Calculated properties

| Compound | Space group | System | Method | Maximum first-shell bond length around sulfur [angstrom] | Volumetric change [%] |
|---|---|---|---|---|---|
| Cu4In2Al2S6TeSe | P1, triclinic | under 1 GPa | HSE06 | 2.496 | -1.063 |
| SiSSe | Ima2, orthorhombic | under 8 GPa | HSE06+D3 | 2.108 | -28.48 |